Computed values

r²SCAN with HSE06 band edges gives a Li-on-Mg substitution (Li$_{Mg}$) in MgCoBO$_4$ (Pnma) (at the defect's most favorable μ limit) a formation energy with Fermi level at valence band top (charge -1) of 3.25 eV.